Computed values

At the r2SCAN meta-GGA level, Ba3O(CO4) [I4/mcm] shows an energy above hull of 57 meV/atom, a cohesive energy of 5.63 eV/atom and a density of 6.04 g/cm³. According to r²SCAN+rVV10, trigonal Cs4Au6Se5 (cesium gold selenide) [P31m, trigonal] has an energy above hull of 3 meV/atom, a cohesive energy of 3.34 eV/atom, a density of 6.97 g/cm³ and a formation energy with spin-orbit coupling of -0.684 eV/atom.